[r2SCAN meta-GGA] CLaN₂O₂U (space group Cm): electrons per atom (filled shells, U 5f) = 3.1, band centre from the valence band top (filled shells, U 5f) = -0.53 eV, electrons per atom (filled shells, C 2p) = 1.9, band centre from the valence band top (filled shells, C 2p) = -7.79 eV, electrons per atom (filled shells, O 2p) = 4.7, band centre from the valence band top (filled shells, O 2p) = -5.50 eV
[r²SCAN+rVV10] Na₂Zn₃(SeO₃)₄·2H₂O (space group C2/c): mean Bader charge (Na) = 0.90 e, mean Bader charge (Zn) = 1.39 e, mean Bader charge (H) = 0.62 e, mean Bader charge (Se) = 2.04 e, mean Bader charge (O) = -1.18 e
[HSE06 hybrid DFT] HfIr₆Zr (space group P4/mmm) (remark: doubtful: it includes the strain energy of another functional's geometry): formation energy = -0.91 eV per atom
[MACE-MPA-0+D3(BJ) (machine-learned potential)] K₂Na₂Te₄Ti (space group C222), +2% biaxial (100) strain at constant perpendicular cell length (remark: without LO-TO splitting): highest zone-center phonon = 287 cm⁻¹
[r2SCAN meta-GGA] L12 NiPt₃, (221)-oriented surface: surface energy = 1.92 J/m²
[OFR2] As₆Hf₄PbSn (space group I-42m), +0.8% biaxial strain parallel to (100): calculated band gap = 0.00 eV
[r²SCAN+rVV10] P42/nmc HfO2(100) on P4/nmm SnO(001): work of separation = 0.466 J/m², shortest distance across = 3.19 Å, interface dipole = 0.0978 eV
[r²SCAN+rVV10] B₃F₃H₃N₃ (space group R-3c): quadrupole coupling size (N) = 1.79 MHz, highest NQR line (N) = 1.77 MHz, field gradient Vzz (H) = 3.66 ×10²¹ V/m², field gradient's asymmetry (H) = 0.11, quadrupole coupling size (H) = 0.253 MHz, highest NQR line (H) = 0.197 MHz
[r2SCAN meta-GGA] alpha-B₃O₆Tb: electron effective mass = 2.20 electron masses
[HSE06 hybrid DFT] AsNi₅Si (space group P4/mmm), +0.5% [001] uniaxial strain: lowest optical phonon at the zone centre (negative if imaginary) = 141.9 cm⁻¹
[HSE06 hybrid DFT] HgMgP₄Sn₂ (space group I-4): lowest optical phonon at the zone centre (negative if imaginary) = 55.83 cm⁻¹
[DFT (PBEsol)] CaHInSi (space group P3m1): lowest optical phonon at the zone centre (negative if imaginary) = 132.2 cm⁻¹
[r2SCAN meta-GGA] As₃Ca₂GaPd₄ (space group P-4m2): nearest neighbours (Pd–As) = 2.45 Å, nearest neighbours (Pd–Ga) = 2.54 Å, nearest neighbours (Ca–As) = 3.20 Å
[r²SCAN+rVV10] NH4La(C2O4)(SO4)·H2O (space group P21/c): electrons per atom (filled shells, La 4f) = 0.2, band centre from the valence band top (filled shells, La 4f) = -2.36 eV, electrons per atom (filled shells, C 2p) = 1.8, band centre from the valence band top (filled shells, C 2p) = -6.29 eV, electrons per atom (filled shells, S 3p) = 1.2, band centre from the valence band top (filled shells, S 3p) = -5.69 eV
[r2SCAN meta-GGA] Ni₃RhV (space group Cm): elastic constant (C44) = 146 GPa, elastic constant (C55) = 90.5 GPa, elastic constant (C66) = 138 GPa, elastic constant (C15) = 29.3 GPa, elastic constant (C25) = -2.6 GPa, elastic constant (C35) = -33.4 GPa
[r²SCAN+rVV10] AsBaMgPSr (space group Cmc2₁): electrons per atom (filled shells, P 3p) = 4.9, band centre from the valence band top (filled shells, P 3p) = -1.55 eV
[r²SCAN+U] α-NaFeO2 (space group R-3m): calculated least direct gap = 2.07 eV
[HSE06 hybrid DFT] CuIrLa₂O₆ (space group C2/m): calculated band gap = 1.59 eV
[r2SCAN meta-GGA] Ag₃Cs₂NaRb₂S₄ (space group Fmm2): lowest optical phonon at the zone centre (negative if imaginary) = 34.36 cm⁻¹, mean electronic relative permittivity = 4.578, long-wavelength refractive index (mean over directions) = 2.140
[r2SCAN meta-GGA] Nb₅Si₄ (space group P6₃/mcm) (remark: metallic, and in good metals electrons carry most of the heat): bulk over shear modulus = 1.89, longitudinal sound speed = 7.00 km/s, transverse sound speed = 3.90 km/s, mean sound speed = 4.34 km/s, Debye temperature = 516 K, minimum lattice thermal conductivity = 1.3 W/(m K)
[r2SCAN meta-GGA] Au₂Sc₅Si₂ (space group Cmce): electrons per atom (filled shells, Sc 3d) = 1.9, band centre from the Fermi level (filled shells, Sc 3d) = -1.90 eV, electrons per atom (filled shells, Au 5d) = 9.6, band centre from the Fermi level (filled shells, Au 5d) = -5.09 eV, electrons per atom (filled shells, Si 3p) = 3.4, band centre from the Fermi level (filled shells, Si 3p) = -2.72 eV
[HSE06 hybrid DFT] CuF₆PdTl₂ (space group I4/mmm): calculated least direct gap = 3.19 eV
[r²SCAN+rVV10] orthorhombic GeSe(100) on a trigonal SrMg₂N₂(10-11) substrate: work of separation = 0.945 J/m², shortest distance across = 1.76 Å, interface dipole = 0.963 eV
[DFT (PBEsol)] C₃Si₂Ti (space group P3m1): formation energy = -0.14 eV per atom